{"compound": "orthorhombic Mg3Au4Al4", "space_group": "Immm", "method": "r2SCAN", "ε_1 at 633 nm": -16, "imaginary part of the dielectric function at 633 nm": 18}
{"compound": "triclinic Pd3InP", "space_group": "P1", "method": "r2SCAN", "ε_1 at 633 nm": -2.7, "imaginary part of the dielectric function at 633 nm": 17}
{"compound": "Y3Ag2Al4", "space_group": "C2/m", "method": "r2SCAN", "ε_1 at 633 nm": -3.6, "imaginary part of the dielectric function at 633 nm": 14}
{"compound": "tetragonal BaPdAgSn2", "space_group": "P4/nmm", "method": "r2SCAN", "ε_1 at 633 nm": -8.5, "imaginary part of the dielectric function at 633 nm": 11}
{"compound": "tetragonal LaMg4Ag5", "space_group": "P4/mmm", "method": "r2SCAN", "ε_1 at 633 nm": -14, "imaginary part of the dielectric function at 633 nm": 16}
{"compound": "tetragonal Y2MnAlC", "space_group": "P4/mmm", "method": "r2SCAN", "ε_1 at 633 nm": 6.0, "imaginary part of the dielectric function at 633 nm": 19}
{"compound": "orthorhombic La2Au3Sb", "space_group": "Fmmm", "method": "r2SCAN", "ε_1 at 633 nm": 2.7, "imaginary part of the dielectric function at 633 nm": 17}
{"compound": "orthorhombic Sr6CaSn3N2", "space_group": "Cmmm", "method": "r2SCAN", "ε_1 at 633 nm": 9.5, "imaginary part of the dielectric function at 633 nm": 9.8}
{"compound": "monoclinic Y6NiSe3S2", "space_group": "C2/m", "method": "r2SCAN", "ε_1 at 633 nm": 1.2, "imaginary part of the dielectric function at 633 nm": 6.3}
{"compound": "rhombohedral HfZrZn17", "space_group": "R3m", "method": "r2SCAN", "ε_1 at 633 nm": 7.7, "imaginary part of the dielectric function at 633 nm": 30}
{"compound": "hexagonal W5N6", "space_group": "P63/mcm", "method": "r2SCAN", "ε_1 at 633 nm": 12, "imaginary part of the dielectric function at 633 nm": 19}
{"compound": "cubic CaMgZnGa", "space_group": "F-43m", "method": "r2SCAN", "ε_1 at 633 nm": -23, "imaginary part of the dielectric function at 633 nm": 18}
{"compound": "Ca2Cu2Al3", "space_group": "C2/m", "method": "r2SCAN", "ε_1 at 633 nm": -6.4, "imaginary part of the dielectric function at 633 nm": 19}
{"compound": "AgAu14Al", "space_group": "P4/mmm", "method": "r2SCAN", "ε_1 at 633 nm": -13, "imaginary part of the dielectric function at 633 nm": 3.7}
{"compound": "orthorhombic Ca3Pd7P2", "space_group": "Cmmm", "method": "r2SCAN", "ε_1 at 633 nm": -2.9, "imaginary part of the dielectric function at 633 nm": 17}
{"compound": "monoclinic Sc6Ge2AsTe3", "space_group": "C2/m", "method": "r2SCAN", "ε_1 at 633 nm": 5.4, "imaginary part of the dielectric function at 633 nm": 14}